AgPd5Se8 (F-43m) by r²SCAN => energy above hull (E_hull) 39 meV/atom, E_coh per atom 3.41 eV per atom, density of states at the Fermi level 0.45 per eV per atom, Sommerfeld constant without mass enhancement 14.8 mJ/(mol K²), crystallographic density Dx 7.00 g/cm³
In5Mn2Zr4 (P2/m) by r²SCAN => energy above hull (E_hull) 53 meV/atom, E_coh per atom 4.04 eV per atom, density of states at the Fermi level 0.50 per eV per atom, Sommerfeld constant without mass enhancement 13.0 mJ/(mol K²), crystallographic density Dx 7.48 g/cm³